| Compound | Space group | Functional | Remark | K/μ | Longitudinal elastic wave velocity (vl) [km/s] | Sound velocity vT (shear mode) [km/s] | Mean acoustic wave velocity [km/s] | Debye temp. [K] | Minimum lattice thermal conductivity [W/mK] |
|---|---|---|---|---|---|---|---|---|---|
| manganese(III) fluoride | C2/c, No. 15 | r2SCAN+U | - | 1.12 | 3.95 | 2.52 | 2.77 | 354 | 0.92 |
| lithium hafnate | C2/c, No. 15 | r²SCAN | - | 1.65 | 5.56 | 3.22 | 3.57 | 495 | 1.4 |
| Y3CrAl3Ge2 | P-62m, No. 189 | r²SCAN | metallic, and in good metals electrons carry most of the heat | 1.27 | 5.95 | 3.69 | 4.07 | 446 | 1.0 |
| Sc2CoGaC | P4/mmm | r²SCAN | metallic, and in good metals electrons carry most of the heat | 1.55 | 6.65 | 3.92 | 4.34 | 522 | 1.3 |
| Cs2Ag2TiS4 | P42/mcm | r2SCAN+rVV10 | - | 1.89 | 3.41 | 1.90 | 2.12 | 209 | 0.44 |
| Zr5TiIn6 | Immm, No. 71 | r²SCAN | metallic, and in good metals electrons carry most of the heat | 1.81 | 4.72 | 2.66 | 2.96 | 317 | 0.72 |
| LaYFe2Si4 | Pm | r²SCAN | metallic, and in good metals electrons carry most of the heat | 1.49 | 5.85 | 3.48 | 3.85 | 443 | 1.1 |
| Ti2NiPdSn2 | Pm, No. 6 | r²SCAN | - | 2.13 | 5.39 | 2.89 | 3.23 | 365 | 0.89 |
| Ba8Zr3Sb4O24 | I4/mmm, No. 139 | r²SCAN | - | 1.61 | 6.23 | 3.63 | 4.03 | 490 | 1.3 |
| CaLa4As5 | Immm | r2SCAN+rVV10 | metallic, and in good metals electrons carry most of the heat | 2.13 | 4.38 | 2.35 | 2.62 | 254 | 0.53 |
| Sc4PtAl3 | P4/mmm, No. 123 | r²SCAN | metallic, and in good metals electrons carry most of the heat | 2.07 | 5.56 | 3.01 | 3.36 | 377 | 0.91 |
| C16H11OCl | P1, No. 1 | r2SCAN+rVV10 | - | 2.61 | 3.52 | 1.77 | 1.99 | 276 | 0.86 |
| ordered Sr0.75Ca0.25 | Pmmm, No. 47 | r²SCAN | metallic, and in good metals electrons carry most of the heat | 2.02 | 3.01 | 1.64 | 1.83 | 145 | 0.25 |
| Ni4P3S5 | R3, No. 146 | r²SCAN | metallic, and in good metals electrons carry most of the heat | 1.58 | 6.52 | 3.82 | 4.23 | 517 | 1.3 |
| Ge2SbTe4 | C2/m, No. 12 | r2SCAN+rVV10 | metallic, and in good metals electrons carry most of the heat | 2.35 | 3.20 | 1.67 | 1.87 | 179 | 0.38 |
| Dy2ZnS4 | Pnma, No. 62 | r²SCAN | - | 2.39 | 4.67 | 2.42 | 2.71 | 280 | 0.64 |
| ordered Hf0.75Ti0.25Zn | P4/mmm, No. 123 | r²SCAN | metallic, and in good metals electrons carry most of the heat | 2.18 | 4.38 | 2.33 | 2.61 | 302 | 0.76 |
| Zr6AgAl | I4/mmm, No. 139 | r²SCAN | metallic, and in good metals electrons carry most of the heat | 3.42 | 4.53 | 2.08 | 2.34 | 250 | 0.62 |
| LaSe2S | Cmcm, No. 63 | r2SCAN+rVV10 | metallic, and in good metals electrons carry most of the heat | 1.78 | 4.09 | 2.32 | 2.58 | 266 | 0.58 |
| Sr5Mg2Sb5F | Cmcm | r2SCAN+rVV10 | - | 1.52 | 4.03 | 2.39 | 2.64 | 253 | 0.51 |
| ZrNbO4 | I4_1md, No. 109 | r²SCAN | - | 2.63 | 7.79 | 3.91 | 4.39 | 565 | 1.6 |
| ScNb3Mn8 | Cm | r²SCAN | metallic, and in good metals electrons carry most of the heat | 1.02 | 5.55 | 3.62 | 3.97 | 478 | 1.2 |
| Rb2Ce2S5 | Cmce | r2SCAN+rVV10 | - | 2.22 | 4.13 | 2.19 | 2.45 | 245 | 0.54 |
| LiCaAs | Pnma | r²SCAN | - | 1.25 | 5.35 | 3.33 | 3.67 | 399 | 0.89 |